First-principles data

[SevenNet-0 (machine-learned potential)] HfN2W (P-6m2, no. 187): volume of the conventional unit cell (4 atoms) = 41.33 Å³
[r2SCAN+rVV10] KVN2 (C2/c): volume of the conventional unit cell (32 atoms) = 532.2 Å³
[r2SCAN+U] MnNaO4V (Cmcm, no. 63): volume of the conventional unit cell (Z = 4) = 369.3 Å³, volume per atom = 13.19 Å³
[rigid-ion Morse (force field)] GeO6SiSn (P312, no. 149): volume of the conventional unit cell (9 atoms) = 89.13 Å³, volume per atom = 9.903 Å³